Calculated properties

Compound  Symmetry  Case  Method  Remark  Energy of cleavage [J m-2]
H4IN phase III  -  sheet, 2-layer  BEEF-vdW  -  0.2
S5Se5Sn3Zr2  Cm, no. 8  sheet, 1L  r2SCAN+D3(BJ)  -  0.3
Au2F8Mg  C2/m, no. 12  sheet, 1L  r2SCAN+D3(BJ)  -  0.3
Cu2S3Zr  P21/m, no. 11  sheet, 2-layer  rVV10  doubtful: the cells may differ in a second way, such as a distortion that only some of them made, so their differences needn't come from the stated change  0.4
ordered HfS1.5Se0.5  P21/m, no. 11  sheet, 1L  rVV10  -  0.4
S6TiZr2  C2/m, no. 12  sheet, 2-layer  r2SCAN+D3(BJ)  -  0.4
S7SeSn2Zr2  Pm, no. 6  sheet, 1L  r2SCAN+D3(BJ)  -  0.3
ordered MoSe1.5Te0.5  C2/m, no. 12  sheet, 1L  r2SCAN+D3(BJ)  -  0.4
InAt3  C2/m  sheet, 2 layers  r2SCAN+D3(BJ)  -  0.2
NbS8SnTi2  C2, no. 5  sheet, 2-layer  r2SCAN+D3(BJ)  -  0.4